DFT results

At the revTPSS level, WNi2 [Immm] shows a volume of the unit cell (6 atoms) of 71.76 Å³.
According to DFT-r2SCAN, Y<sub>2</sub>SrBaO<sub>5</sub> [No. 1] has a volume of the conventional unit cell (Z = 1) of 151.0 Å³ and a volume per atom of 16.78 Å³.
At the DFT-r2SCAN level, In4GaB3Al2Sb10 [C2] shows a unit cell volume (40 atoms) of 1106 Å³.
At the SevenNet-0 (machine-learned potential) level, zinc-blende lithium fluoride shows a volume of the unit cell (Z = 4) of 85.15 Å³.